Calculated properties

NiSi2P3 in I-4m2 by r2SCAN meta-GGA => ρ 3.33 g cm⁻³, energy above the convex hull of competing phases 88 meV/atom, cohesion energy 4.26 eV/atom, D(EF) 0.24 per eV per atom
CoO2H in Pmn2_1, NSP calculation by r2SCAN+rVV10 => ρ 5.64 g cm⁻³, cohesion energy 4.55 eV/atom; vs experiment: CoO2H (NaHF2 type, R-3m): density = 4.92 g/cm³ (X-ray density, X-ray powder diffraction)
sodium calcium iodide Na2Ca5I12 in C2/m by r2SCAN meta-GGA => ρ 3.74 g cm⁻³, energy above the convex hull of competing phases 28 meV/atom, cohesion energy 3.21 eV/atom
potassium barium copper arsenide KBaCu2As2 in P-3m1 by r2SCAN meta-GGA => ρ 5.03 g cm⁻³, energy above the convex hull of competing phases 23 meV/atom, cohesion energy 3.36 eV/atom, D(EF) 0.23 per eV per atom